Computed values

Nb3Ru4In (R-3m) was studied in r2SCAN meta-GGA, where its volume of the conventional unit cell (hexagonal axes) equals 381.8 Å³ and its number of atoms in the cell equals 24.
Within r2SCAN meta-GGA, YPtGe (Pnma) is found to have a volume of the conventional unit cell of 232.4 Å³ and a number of formula units Z of 4.
PdCoOSe (R3m) was studied in GGA-PBEsol, where its volume of the conventional unit cell (hexagonal axes, 12 atoms) equals 164.7 Å³.
Li2HgSiSe4 (I-42m) was studied in GGA-PBEsol, where its volume of the conventional unit cell (16 atoms) equals 376.1 Å³ and its volume per atom equals 23.51 Å³.
Within r2SCAN meta-GGA, Tl3Al2F9·2H2O (C2) is found to have a volume of the conventional unit cell of 545.6 Å³, a number of atoms in the cell of 40 and a volume per atom of 13.64 Å³.
Be3ZnSe4 (P-43m) was studied in DFT-LDA, where its volume of the conventional unit cell (Z = 1) equals 141.5 Å³.
Cu5In (C2/m) was studied in r2SCAN meta-GGA, where its volume of the conventional unit cell (Z = 2) equals 156.8 Å³.
Within r2SCAN+rVV10, TiF2 (R3m) is found to have a volume of the conventional unit cell (hexagonal axes, 9 atoms) of 101.6 Å³.
Within r2SCAN+rVV10, Hg3Ta2O2F8 (P21/c) is found to have a volume of the conventional unit cell of 509.4 Å³ and a number of formula units Z of 2.
Within GGA-PBEsol, Y2Pd12BiAs (I4/mmm) is found to have a volume of the conventional unit cell of 520.4 Å³, a number of formula units Z of 2 and a volume per atom of 16.26 Å³.
Ta2AlC MAX phase (P63/mmc) was studied in r2SCAN meta-GGA, where its volume of the conventional unit cell equals 114.1 Å³, its number of formula units Z equals 2 and its volume per atom equals 14.26 Å³.
cubic PbHfO3 was studied in GGA-PBEsol, where its volume of the conventional unit cell (5 atoms) equals 69.28 Å³ and its volume per atom equals 13.86 Å³.
Ca2Ni (Pnma) was studied in r2SCAN meta-GGA, where its volume of the conventional unit cell equals 348.1 Å³ and its number of atoms in the cell equals 12.
Ni2B (I4/mcm) was studied in r2SCAN meta-GGA, where its volume of the conventional unit cell equals 102.2 Å³, its number of atoms in the cell equals 12 and its volume per atom equals 8.520 Å³.
Within GGA-PBEsol, tetragonal BaTiO3 (P4mm) is found to have a volume of the conventional unit cell of 63.77 Å³, a number of formula units Z of 1 and a volume per atom of 12.75 Å³.
Within r2SCAN+D3(BJ), KMgBiH6 (P3m1) is found to have a volume of the conventional unit cell (Z = 1) of 137.4 Å³ and a volume per atom of 15.27 Å³.
ErOCl (R-3m) was studied in r2SCAN+rVV10, where its volume of the conventional unit cell (hexagonal axes) equals 333.5 Å³ and its number of formula units Z equals 6.
Within r2SCAN+rVV10, Hg3Cd3Zn2S8 (R3m) is found to have a volume of the conventional unit cell (hexagonal axes) of 1136 Å³ and a number of formula units Z of 3.
Within r2SCAN meta-GGA, PbGd8O13 (P21/m) is found to have a volume of the conventional unit cell (44 atoms) of 645.9 Å³.
Within HSE06 hybrid DFT, Cu2CdSnTe4 (I-42m) is found to have a volume of the conventional unit cell of 488.2 Å³ and a number of formula units Z of 2.
Sc3Ni2Si3 (Cmcm) was studied in r2SCAN meta-GGA, where its volume of the conventional unit cell (32 atoms) equals 499.5 Å³.
Na2Sr2Ag15 (R-3m) was studied in GGA-PBEsol, where its volume of the conventional unit cell (hexagonal axes, 57 atoms) equals 1131 Å³ and its volume per atom equals 19.84 Å³.
Within EAM (force field), Fe2Pt3Ni3 (P4mm) is found to have a volume of the conventional unit cell (Z = 1) of 97.64 Å³ and a volume per atom of 12.21 Å³.
Within r2SCAN meta-GGA, La2Au3Zn5 (Ibam) is found to have a volume of the conventional unit cell (Z = 4) of 812.4 Å³.